[PBE+D4] dolomite MgCaC2O6 (remark: doubtful: it includes the strain energy of another functional's geometry): formation energy per atom = -2.29 eV/atom [observed: formation enthalpy -2326.3 kJ/mol (dolomite, 298 K)]
[PET-OMat-S (machine-learned potential)] HfTa2C3 [P-3m1]: minimum optical phonon frequency ω_min at the Γ point (imaginary modes negative) = 101.9 cm^-1